First-principles data

## InSiTe in R-3m
r²SCAN+rVV10 results
phonon free energy at 50 K: 31 meV per atom
phonon free energy at 100 K: 25 meV per atom
phonon free energy at 200 K: 2 meV per atom
phonon free energy at 298 K: -31 meV per atom
phonon free energy at 600 K: -176 meV per atom
phonon free energy at 1000 K: -428 meV per atom

## ErCu2Ge2 in I4/mmm
r2SCAN meta-GGA results
phonon free energy at 50 K: 27 meV per atom
phonon free energy at 100 K: 23 meV per atom
phonon free energy at 200 K: 2 meV per atom
phonon free energy at 298 K: -31 meV per atom
phonon free energy at 600 K: -174 meV per atom
phonon free energy at 1000 K: -423 meV per atom

## Cs3B6H12S4Br in P63mc
r2SCAN meta-GGA results
phonon free energy at 50 K: 153 meV per atom
phonon free energy at 100 K: 151 meV per atom
phonon free energy at 200 K: 140 meV per atom
phonon free energy at 298 K: 124 meV per atom
phonon free energy at 600 K: 50 meV per atom
phonon free energy at 1000 K: -90 meV per atom

## Co2Si-type Ni2Ge
r2SCAN meta-GGA results
phonon free energy at 50 K: 33 meV per atom
phonon free energy at 100 K: 30 meV per atom
phonon free energy at 200 K: 14 meV per atom
phonon free energy at 298 K: -14 meV per atom
phonon free energy at 600 K: -141 meV per atom
phonon free energy at 1000 K: -368 meV per atom